DFT results

| Formula | Space group | System | Functional | Remark | Result |
|---|---|---|---|---|---|
| 2H-VTe2 | - | - | TM | - | theoretical band gap 0.00 eV |
| hexagonal Cu1 Ge1 Nd3 S7 | P6_3 | - | r2SCAN | - | maximum polar LO phonon wavenumber 437 cm⁻¹ |
| tetragonal Cd5 Hf1 Sc4 | P4/mmm | - | MACE-MPA-0 (machine-learned potential) | - | B_0 71 GPa |
| CuNiCr2O8 | C2/m | (100) surface, ending in O over O and Cr | r2SCAN+U | - | energy of the lowest unoccupied surface state below the CBM 0.35 eV; direction-averaged surface stress (tensile positive) 4.7 N/m |
| rhombohedral Ag3 Cl1 Se3 Te1 | R3m | - | r2SCAN+rVV10 | - | energy above the convex hull 32 meV atom⁻¹; cohesive energy (E_coh) 2.88 eV/atom; ρ 5.48 g cm⁻³; E_form (SOC) -0.197 eV/atom |
| Ti2RuO6 | P42/mnm | - | r2SCAN+U | - | formation enthalpy -2.58 eV/atom |
| CaN2 | I4/mmm | - | r2SCAN | - | 1D u_rms(Ca) at 298 K 0.095 angstrom; 1D u_rms(N) at 298 K 0.105 angstrom |
| Na2PdH4 | I4/mmm | neutral O interstitial, 28-atom cell, from the pure elements | PBEsol | - | E_f -2.57 eV |
| monoclinic I1 Mg1 Sb1 Se2 | C2/m | +1.6% axial strain along [100] at fixed cross-section | r2SCAN | - | mean distance to the closest neighbouring atom 2.702 angstrom; shortest center-to-vertex distance in the I coordination polyhedron 2.849 angstrom; d_max from I to its first coordination shell 2.849 angstrom |
| monoclinic ordered Sn0.4375Ge0.375Si0.1875 | Pm | - | HSE06 | - | theoretical ε(lowest unoccupied) − ε(highest occupied) 0.000 eV |
| trigonal Bi2 Eu1 Mg2 | P-3m1 | - | r2SCAN+rVV10 | may be too low, without LO-TO splitting | maximum phonon wavenumber 260 cm⁻¹ |
| Pt9InAl2 | P4/mmm | - | r2SCAN | - | second-order elastic constant C11 317 GPa; second-order elastic constant C12 200 GPa; second-order elastic constant C13 192 GPa; second-order elastic constant C33 318 GPa; second-order elastic constant C44 99.4 GPa; second-order elastic constant C66 105 GPa |
| Mn2Co3Ge | P-3m1 | - | rMS-RPBEl | doubtful: it includes the strain energy of another functional's geometry | formation enthalpy -0.32 eV/atom |
| Ti6ON5 | C2/m | - | r2SCAN | - | G 175 GPa; E 435 GPa; Poisson's ratio 0.24; ρ 5.41 g cm⁻³; bulk modulus −V(∂P/∂V) 277 GPa; universal anisotropy 0.13 |
| monoclinic Ge2 O7 Sr1 Zr1 | P2_1/c | - | r2SCAN+rVV10 | - | G 46 GPa; E 118 GPa |
| triclinic C3H14N2O11S2U | P-1 | - | HSE06 | - | theoretical band gap 4.45 eV |
| Sc6GeTe5 | C2/m | - | r2SCAN | - | imaginary part of the interband dielectric function at 0.5 eV 39; imaginary part of the interband dielectric function at 0.75 eV 21; imaginary part of the interband dielectric function at 1 eV 8.6; imaginary part of the interband dielectric function at 1.25 eV 6.1; imaginary part of the interband dielectric function at 1.5 eV 5.2; imaginary part of the interband dielectric function at 2 eV 5.9 |
| hexagonal C1 N2 Ni1 | P-6m2 | P = 4 GPa | PBEsol+DMFT | - | max. long-lived d moment (PM state) 1.631 Bohr magnetons; largest equal-time local magnetic moment of any d shell 1.743 Bohr magnetons |
| ZrTeS | P3m1 | - | r2SCAN+rVV10 | - | theoretical E_gap with SO coupling 0.00 eV |
| MgO2 | Pa-3 | - | r2SCAN | - | B_0 143 GPa |
| triclinic ordered Mg0.25Cd0.125Hg0.625Se0.25Te0.75 | P1 | - | PET-MAD-S 1.6+D3(BJ) (machine-learned potential) | - | Voigt–Reuss–Hill shear modulus 11.56 GPa; Young's modulus (Voigt–Reuss–Hill average) 31.71 GPa; highest phonon frequency at q = 0 for the cell used in the calculation 278.4 cm⁻¹; enthalpy of mixing ΔH_mix from the Cm end members MgCd3SeTe3 and MgHg3SeTe3 -2.049 meV atom⁻¹; ν (Hill average) 0.371; longitudinal wave speed c_L in a polycrystal 2.932 km s⁻¹ |
| orthorhombic Sr2Si | - | - | perturbation theory (r2SCAN) | - | electronic relative permittivity ε_el provided to AMSET 12.4 |
| monoclinic Ba1 O3 Si1 | C2/c | - | r2SCAN | - | second-order elastic constant C44 41.1 GPa; second-order elastic constant C55 43.8 GPa; second-order elastic constant C66 31.4 GPa; second-order elastic constant C15 3.3 GPa; second-order elastic constant C25 -3.2 GPa; second-order elastic constant C35 4.7 GPa |
| tetragonal Fe2 Ni9 Ti1 | P4/mmm | - | r2SCAN | - | plasma frequency ω_p 3.57 eV; root-mean-square Fermi velocity 2.89 ×10⁵ m/s; bulk resistivity × electron mean free path 15.3 ×10⁻¹⁶ Ω m²; ħω_p,min 2.81 eV; largest principal value of ω_p 3.90 eV; resistivity scaling figure of merit ρλ for the best axis 13.0 ×10⁻¹⁶ Ω m² |
| bütschliite K2Ca(CO3)2 | - | - | rev-vdW-DF2 | - | formation enthalpy -2.15 eV/atom |
| Im-3m Fe(110) on I41md NbAs(001) | - | - | r2SCAN+rVV10 | - | d_min (film–substrate) 2.55 angstrom |
| orthorhombic Cs1 Cu1 Np1 Po3 | Cmcm | - | r2SCAN+rVV10 | - | Cu 3d electron count per atom (filled states) 9.8; Cu 3d-band center vs. E_F (occupied states) -2.10 eV; Po 6p electron count per atom (filled states) 4.5; Po 6p-band center vs. E_F (occupied states) -1.96 eV |
| ZnAs2O4 | P21/c | - | r2SCAN+rVV10 | - | layer exfoliation energy 22.6 meV/Å^2; per-atom exfoliation energy 36 meV atom⁻¹; monolayer ionization energy 6.23 eV; E_vac − E_CBM (monolayer) 2.04 eV |
| wurtzite CdTe | P63mc | interstitial Cd | r2SCAN+rVV10 with HSE06 band edges | further charges may be stable | FWHM at 300 K of the luminescence from electron capture by a centre of charge +2 0.24 eV |
| orthorhombic Mn3 Sn2 | Pnma | - | r2SCAN | - | magnitude of m_s(Sn) with SOC 0.14 Bohr magnetons; total spin magnetization with SOC 10.60 μB per formula unit |
| hexagonal Hg3 Li1 | P6_3/mmc | - | r2SCAN | - | R at λ = 450 nm 75 %; R at λ = 550 nm 77 %; R at λ = 633 nm 72 %; R at λ = 650 nm 71 % |
| monoclinic Li1 O8 Ta3 | C2/c | V_O defect, on the 8f position with (x, y, z) = (0.15, 0.05, 0.06) | r2SCAN with HSE06 band edges | further charges may be stable | number of unpaired electrons per defect of charge +2 0.00; number of unpaired electrons per defect of charge +1 1; number of unpaired electrons per defect of charge 0 0.00 |